Calculated properties

formula & symmetry & method & result \\
\hline
orthorhombic Sr2Mg4Pt2SnPb & #38 & r²SCAN & volume of the conventional unit cell 500.3 Å³; number of atoms in the cell 20 \\
monoclinic Y4AsPSe2 & #10 & r²SCAN & volume of the conventional unit cell (Z = 1) 191.2 Å³ \\
triclinic Ca15Ti15Tc2O48 & #1 & r²SCAN & volume of the conventional unit cell 894.4 Å³; number of formula units Z 1; volume per atom 11.18 Å³ \\
BiGaTeO6 & P312 & r²SCAN & volume of the conventional unit cell (Z = 1) 115.6 Å³; volume per atom 12.85 Å³ \\